GaAlP2Se8 (C2) by PBEsol => unit cell volume 596.0 Å³, number of formula units Z 2, volume per atom 24.83 Å³